Computed values

Within DFT-HSE06, IrNi2Ag in R-3m is found to have a cell volume (hexagonal axes, 12 atoms) of 158.8 Å³ and a volume per atom of 13.23 Å³.
SnGeTe4 in Cmc21 was studied in r2SCAN+rVV10, where its unit cell volume equals 760.0 Å³ and its number of formula units Z equals 4.
Within DFT-r2SCAN, Li6O2(O2) in P2_1/c is found to have a cell volume of 165.6 Å³ and a number of atoms in the cell of 20.
Within r2SCAN+rVV10, CuBiSb2 in C2/m is found to have a unit-cell volume of 1719 Å³, a number of formula units Z of 16 and a volume per atom of 26.86 Å³.
Within DFT-PBEsol, Rb3ClBr2 in Immm is found to have a volume of the unit cell of 460.6 Å³ and a number of formula units Z of 2.
Within DFT (LDA), Pt2AgIn4 in R-3m is found to have a cell volume (hexagonal axes) of 442.7 Å³ and a number of formula units Z of 3.
CuAgBi in P3 was studied in r2SCAN+rVV10, where its volume of the conventional unit cell (Z = 24) equals 1514 Å³.
Within DFT (LDA), 1T-tin(IV) selenide is found to have a unit cell volume (Z = 1) of 73.92 Å³ and a volume per atom of 24.64 Å³.
LaY2NO2 in P-3m1 was studied in r2SCAN+SOC, where its conventional cell volume (6 atoms) equals 90.98 Å³ and its volume per atom equals 15.16 Å³.
Fe2Pt3PdNi2 in Pmm2 was studied in EAM (force field), where its unit cell volume (Z = 1) equals 102.4 Å³.
Within PET-OMat-S (machine-learned potential), ScInSnAl in P-1 is found to have a volume of the conventional unit cell of 87.22 Å³ and a number of atoms in the cell of 4.
Sn4Sb2Te5Se3 in P1 was studied in SevenNet-0 (machine-learned potential) (remark: doubtful: it relaxed to a cell whose proportions differ from the given one's by over 8%), where its cell volume V equals 478.4 Å³ and its number of formula units Z equals 1.
Within DFT-r2SCAN, KTiNi5As2 in P4/mmm is found to have a cell volume V (Z = 1) of 142.3 Å³ and a volume per atom of 15.81 Å³.
Within DFT-r2SCAN, pyrochlore silver antimonate is found to have a cell volume V of 1088 Å³ and a number of formula units Z of 16.
Ga2NP in P3m1 was studied in PET-OMAD-S (machine-learned potential), where its unit cell volume equals 61.97 Å³ and its number of atoms in the cell equals 4.
TlWSe2Cl in Pca2_1 was studied in DFT-r2SCAN, where its unit cell volume (20 atoms) equals 513.4 Å³.